Computed values

1. Ag2Mn [C2/m]: DFT-r2SCAN total magnetic moment per formula unit 0.00 μB
2. Mn4BiCa3O12 [Pm]: DFT-r2SCAN total magnetic moment per formula unit 13.0 μB
3. FeMn4Sb4As [C2/c]: DFT-r2SCAN total magnetic moment per formula unit 17.29 μB
4. UOBr4 [I4/m]: r2SCAN+D4 total magnetic moment per formula unit 0.00 μB